Calculated properties

formula; method; remark; scalar pressure P [GPa]
non-crystalline Si54N46 (mass density 2.725 g cm⁻³); r²SCAN+rVV10; a learned potential made the glass; -2.8